Computed values

According to WC, YPt<sub>3</sub>P (P4mm, tetragonal) has a mean atomic volume of 17.2 A^3/atom.